{"formula": "Ta7Ni18Pd3", "sg": "C2/m", "xc": "r2SCAN", "cell volume V (56 atoms) [Å³]": 700.0}
{"formula": "PbHSeBr", "sg": "P63mc, No. 186", "xc": "PBEsol", "cell volume V [Å³]": 216.0, "number of atoms in the cell": 8}
{"formula": "InNbTi2", "sg": "P4/mmm, No. 123", "xc": "r2SCAN", "cell volume V (Z = 1) [Å³]": 72.36, "volume per atom [Å³]": 18.09}
{"formula": "fluorite-type CoSi2", "sg": "Fm-3m, No. 225", "xc": "PBE", "cell volume V [Å³]": 155.0, "number of atoms in the cell": 12, "volume per atom [Å³]": 12.92}
{"formula": "SrGaBi2", "sg": "P4/mmm", "xc": "PBEsol", "cell volume V (Z = 1) [Å³]": 114.0}
{"formula": "AlPtV", "sg": "F-43m, No. 216", "xc": "PBEsol", "cell volume V (12 atoms) [Å³]": 198.0}
{"formula": "AlIr3La2", "sg": "R-3m, No. 166", "xc": "r2SCAN", "cell volume V (hexagonal axes, Z = 3) [Å³]": 345.2}
{"formula": "Ti6Na2O13", "sg": "C2/m, No. 12", "xc": "BLYP", "cell volume V (Z = 2) [Å³]": 537.6}